Computed values

Compound & Space group & Functional & E_f [eV/atom] \\
\hline
orthorhombic CoPdCu & Imm2 & MACE-MPA-0 (machine-learned potential) & 0.1 \\